DFT results

BPS4 (P-42c); rev-vdW-DF2; inter-chain binding energy per unit length: 125 meV/Å; single-chain energy per unit length above the bulk ground state: 140 meV/Å